We ran PET-OMat-S (machine-learned potential) on LaInZnTe₃ (No. 63) and found that its volume of the unit cell is 834.6 Å³ and its number of formula units Z is 4. We ran r2SCAN on AlBP₂ (No. 8) and found that its unit cell volume (16 atoms) is 253.2 Å³. We ran PBE+U on ErAl2 (Fd-3m) (remark: doubtful) and found that its volume of the unit cell is 478.8 Å³, its number of formula units Z is 8 and its volume per atom is 19.95 Å³. We ran r2SCAN on Co2Pd14S7 (P-43m) and found that its cell volume (Z = 2) is 714.4 Å³. We ran MS0 on kesterite-type Cu₂ZnSiTe₄ and found that its cell volume V is 416.5 Å³ and its number of formula units Z is 2. When LaVI₅O₁₆ (No. 14) is calculated with r2SCAN+D3, the volume of the unit cell (92 atoms) is 1397 Å³. We ran r2SCAN on Sr2RuTaO6 (P4/mmm) and found that its volume of the conventional unit cell is 128.0 Å³ and its number of atoms in the cell is 10. We ran BEEF-vdW on YbAgGe (No. 189) and found that its unit cell volume is 195.8 Å³ and its number of formula units Z is 3. We ran PBEsol on Y₄Co₂Sn₅ (No. 12) and found that its cell volume V (Z = 2) is 494.6 Å³. We ran r2SCAN on LiCd₆ (No. 123) and found that its cell volume V (Z = 1) is 152.6 Å³. We ran HSEsol on Zn₃₀OTe₂₄S₅ (No. 8) and found that its volume of the conventional unit cell (Z = 2) is 3073 Å³. We ran r2SCAN on La₂Be₂TiO₇ (No. 15) and found that its conventional cell volume (48 atoms) is 542.9 Å³ and its volume per atom is 11.31 Å³. We ran r2SCAN on 15R-zinc monosulfide (No. 160) and found that its cell volume V (hexagonal axes, 30 atoms) is 587.5 Å³. When Ti₆Ge₅ (No. 72) is calculated with r2SCAN, the unit cell volume is 697.8 Å³ and the number of formula units Z is 4. We ran rev-vdW-DF2 on SnGeSSe (No. 31) and found that its volume of the unit cell (8 atoms) is 191.8 Å³. We ran PET-OMAD-S (machine-learned potential) on InGaN2 (Pmc21) and found that its unit cell volume is 213.2 Å³, its number of formula units Z is 4 and its volume per atom is 13.33 Å³. We ran PBE+D3(BJ) on WSeTe (No. 186) and found that its unit cell volume is 131.5 Å³, its number of atoms in the cell is 6 and its volume per atom is 21.92 Å³. When PdSi₂S₅ (No. 8) is calculated with optB86b-vdW, the volume of the unit cell (16 atoms) is 349.4 Å³ and the volume per atom is 21.84 Å³. When CuAu₂SbSe₄ (No. 82) is calculated with PBEsol, the conventional cell volume (Z = 2) is 397.4 Å³ and the volume per atom is 24.84 Å³. When TaIr (No. 221) is calculated with OFR2, the unit cell volume is 32.23 Å³, the number of atoms in the cell is 2 and the volume per atom is 16.12 Å³. When Al2SbBi (P4mm) is calculated with LDA, the volume of the conventional unit cell is 105.5 Å³ and the number of formula units Z is 1. We ran r2SCAN+U on Ba₂CaCuMo₂F₁₄ (No. 15) and found that its cell volume (80 atoms) is 1154 Å³. We ran WC on RbCdP (P-6m2) and found that its cell volume V (3 atoms) is 88.29 Å³. We ran r2SCAN on BeVO₂(AsO₄) (No. 9) and found that its unit cell volume (Z = 4) is 469.4 Å³.